compound & space group & method & hull distance [meV per atom] & cohesive energy of the solid [eV per atom] & crystal density [g cm⁻³] & formation enthalpy with spin-orbit coupling [eV per atom] \\
\hline
PaO$_{5}$P & C2/c & r2SCAN & 0.0 & 6.58 & 5.14 & -3.174 \\